Computed values

When CaLu2Co9 (space group R-3m) is calculated with r²SCAN, the energy cost of the most favourable interchange of two atoms of different species is 0.18 eV.

When cubic Y3TlN (space group Pm-3m, No. 221) is calculated with r²SCAN, the energy cost of the most favourable interchange of two atoms of different species is 5.69 eV.

When monoclinic LaGeSe3 (space group P21/c, No. 14) is calculated with r2SCAN+rVV10, the energy cost of the most favourable interchange of two atoms of different species is 2.93 eV.

We ran r2SCAN+rVV10 on Sr2Sn (space group Pnma) (elements: metals) (remark: another defect is cheaper) and found that its energy cost of the most favourable interchange of two atoms of different species is 4.22 eV.